Simulation summary

crystal & symmetry & method & result \\
\hline
Mo$_4$GaS$_8$ & F$\bar{4}$3m, no. 216 & CHGNet 0.3.0 (machine-learned potential) & unit-cell volume (52 atoms) 947.9 Å³ \\
Mn$_{24}$HfSi$_7$O$_{32}$F$_{16}$ & Cm, no. 8 & r²SCAN+U & cell volume (160 atoms) 1955 Å³ \\
RuGaAl & P4/nmm & r²SCAN & conventional cell volume (Z = 2) 83.04 Å³; volume per atom 13.84 Å³ \\
Co$_3$Ni$_2$Si$_{10}$ & Immm, no. 71 & PET-OMat-S (machine-learned potential) & conventional cell volume (30 atoms) 386.9 Å³ \\
SrAu & Cmcm & r²SCAN+rVV10 & cell volume 230.7 Å³; number of atoms in the cell 8 \\
GeNi$_2$O$_4$ & Fd$\bar{3}$m, no. 227 & PET-OMat-S (machine-learned potential) & volume of the conventional unit cell (56 atoms) 575.0 Å³ \\
Ba$_4$Ge$_2$Se$_4$TeS$_3$ & Pm, no. 6 & MACE-MPA-0 (machine-learned potential) & unit cell volume 453.8 Å³; number of atoms in the cell 14 \\
HfRe$_2$N & I4/mmm, no. 139 & r²SCAN & cell volume (Z = 2) 107.8 Å³; volume per atom 13.48 Å³ \\
Fe$_3$Ni$_4$Si & I4/mmm, no. 139 & r²SCAN & conventional cell volume (16 atoms) 177.1 Å³ \\
SnS$_2$ & Pbcn, no. 60 & HISS+SOC & unit cell volume (Z = 4) 259.3 Å³ \\
YPt2Zn & I4/mmm & r²SCAN+SOC & unit cell volume 139.2 Å³; number of formula units Z 2 \\
rhombohedral BaBiO3 & R-3 & MACE-MPA-0 (machine-learned potential) & unit cell volume (hexagonal axes, 30 atoms) 515.7 Å³ \\
TiWO5 & P21/c & r²SCAN & unit cell volume 314.7 Å³; number of formula units Z 4; volume per atom 11.24 Å³ \\
Al3BC & P63/mmc & r²SCAN & unit cell volume (10 atoms) 120.8 Å³ \\
K$_3$TaNb$_2$O$_9$ & Cm, no. 8 & PBEsol & cell volume V (Z = 2) 383.3 Å³ \\
BaZrTi$_2$O$_7$ & C2, no. 5 & SevenNet-0 (machine-learned potential) & unit cell volume 350.0 Å³; number of atoms in the cell 22; volume per atom 15.91 Å³ \\